Simulation summary

formula & space group & method & cell volume V (5 atoms) [Å³] \\
\hline
antiperovskite AlLa3N & #221 & r²SCAN+rVV10 & 131.2 \\